Computed values

Cs$_2$PdSe$_2$ (Immm)
functional: r2SCAN+rVV10
pressure derivative of the band gap: -3.4 meV/GPa
theoretical bandgap volume deformation potential α$_V$: 0.10 eV
theoretical derivative of the smallest direct gap with respect to ln V: -1.03 eV
K: 30.4 GPa

TiTa$_3$O$_6$ (R-3)
functional: r2SCAN+U
rms atomic displacement of titanium per Cartesian direction at 298 K: 0.060 Å
rms atomic displacement of tantalum per Cartesian direction at 298 K: 0.050 Å
rms atomic displacement of oxygen per Cartesian direction at 298 K: 0.071 Å